First-principles data

r2SCAN+rVV10 gives La3NbS6 [R-3c] a crystal density of 5.15 g cm⁻³, an atomization energy per atom of 5.89 eV per atom and an electronic density of states at the Fermi level N(EF) of 0.381 per eV per atom.
r²SCAN gives U2TiTaN6 [C2/m] (remark: the magnetic order is undecided) a net spin moment of 0.00 μ_B/atom.
GGA-PBE gives SrPt3Sb [P4mm] a crystal density of 12.14 g cm⁻³, a ΔE vs. competing phases of 51 meV atom⁻¹, an atomization energy per atom of 4.81 eV per atom and an electronic density of states at the Fermi level N(EF) of 0.66 per eV per atom.
r2SCAN+rVV10 predicts that Zn2TeI2 [I-4m2] has an effective mass of electrons of 0.22 m0.
PBE0 gives LiScS2 [R-3m] (+2.25% uniaxial strain along [1-100], other dimensions held) a computed smallest valence-to-conduction band gap at the same k-point of 4.265 eV.
PBE+U gives NiMn(PO4)F [C2/c] a net spin moment of 0.00 μ_B/atom.
r2SCAN+rVV10 gives Na4Si5O12 [Ima2] a computed band gap of 5.19 eV.
GGA-PBEsol predicts that TiVCN [P3m1] has a single-crystal elastic constant C13 of 152.3 GPa, a single-crystal elastic constant C33 of 633.3 GPa, a single-crystal elastic constant C44 of 101.8 GPa, a direction-averaged Drude plasma frequency of 3.331 eV, a ħω_p,ab of 2.780 eV and a c-axis Drude plasma frequency of 4.222 eV.
GGA-PBEsol gives Ta3Mo [P4/mmm] an electronic density of states near the Fermi level (within about 0.2 eV) of 1.102 states/eV per atom, a Fermi velocity averaged over the Fermi surface of 5.482 10⁵ m/s, a Voigt–Reuss–Hill shear modulus of 59.86 GPa, a VRH Young's modulus of 164.9 GPa, a single-crystal elastic constant C11 of 300.6 GPa and a single-crystal elastic constant C12 of 193.1 GPa.
linear response in PBEsol predicts that PdAl2 [Fm-3m] has an electron-phonon coupling constant λ of 0.39.
r2SCAN+rVV10 predicts that HgCrO4 [C2/c] has a volume of 13.5 Å3/atom.
r²SCAN gives RbVWBr6 [P3m1] a crystal density of 4.34 g cm⁻³, a ΔE vs. competing phases of 78 meV atom⁻¹ and an atomization energy per atom of 3.48 eV per atom.
r2SCAN+rVV10 predicts that Cs2AsCl5 [I4mm] has a volume of 33.2 Å3/atom.
r2SCAN+rVV10 gives Gd2SnSe2I4 [P-3m1] a largest local moment of 6.99 Bohr magnetons, a saturation magnetisation μ_0M_s of 0.00 T and an energy change from FM to the most stable non-FM ordering of -1 meV per magnetic atom.
HSE predicts that Ba2FeH6 [Fm-3m] has a computed band gap of 3.33 eV.
GGA-PBEsol predicts that zabuyelite (Li2CO3) [C2/c] (+1.6% biaxial strain in the (001) plane) has a min. optical phonon freq. at Γ (imag. as negative) of 96.34 cm-1, an ε∞ (isotropic average) of 2.463 and a directionally averaged long-wavelength refractive index of 1.569. As measured, unstrained Li2CO3 (monoclinic, C2/c) has a refractive index of 1.43 (at 589 nm, lower of two listed values).
GGA-PBE predicts that KAg3Cl4 [Pm-3m] (remark: doubtful: the cell and its end members may not have kept one structure) has a mixing energy relative to AgCl and KCl in the Fm-3m structure of 50.66 meV atom⁻¹.
r²SCAN predicts that dititanium carbide [R-3m] has a crystal density of 4.52 g cm⁻³, a ΔE vs. competing phases of 15 meV atom⁻¹, an atomization energy per atom of 6.39 eV per atom and an electronic density of states at the Fermi level N(EF) of 0.67 per eV per atom.
r²SCAN gives CuPO4 [C2/c] a net spin moment of 0.00 μ_B/atom.
TASK gives vacancy-ordered double perovskite cesium hafnium chloride a computed min. direct gap minus Eg (TASK mGGA) of 0.00 eV.
r2SCAN+rVV10 predicts that ScTeCl [Cmcm] has a static relative permittivity of 16.5.
r²SCAN predicts that LiBaSn3 [I-4m2] has a net spin moment of 0.00 μ_B/atom.
r2SCAN+rVV10 gives Ca3Sn4Se7 [R-3m] a crystal density of 5.07 g cm⁻³ and an atomization energy per atom of 4.02 eV per atom.
HSEsol predicts that Li2BaGeS4 [I-42m] has a net spin moment of 0.00 μ_B/atom.